{"formula": "Sc4Mg3Co", "sg": "P4/mmm, #123", "xc": "r2SCAN", "total magnetic moment per formula unit [μB]": 0.94}
{"formula": "VMoB4", "sg": "R-3m", "xc": "r2SCAN", "magnetic moment per formula unit [μB]": 0.00}